Sr$_2$CuS$_3$ in Immm, orthorhombic | r²SCAN+SOC | unit cell volume (Z = 2): 283.5 Å³
LiCu$_2$VSe$_3$S in Cm, monoclinic | PET-OMat-S (machine-learned potential) | unit cell volume (Z = 2): 374.7 Å³ | volume per atom: 23.42 Å³
Mo$_2$Ga$_2$C in P6$_3$/mmc, hexagonal | r2SCAN | unit cell volume (10 atoms): 144.5 Å³
ordered Ba$_{0.25}$Ca$_{0.75}$Ge$_2$ in R32, rhombohedral | r2SCAN | unit cell volume (hexagonal axes): 889.9 Å³ | number of atoms in the cell: 36
Zr2Fe2Ga in P4/mbm | r2SCAN | unit cell volume: 168.7 Å³ | number of atoms in the cell: 10
Ca4SmO(BO3)3 in Cm | r2SCAN | unit cell volume: 453.2 Å³ | number of atoms in the cell: 36 | volume per atom: 12.59 Å³
CaGeSi in R3m | PBE | unit cell volume (hexagonal axes): 211.0 Å³ | number of atoms in the cell: 9 | volume per atom: 23.44 Å³
La3MoAs5 in P63/m | r2SCAN | unit cell volume (Z = 2): 423.4 Å³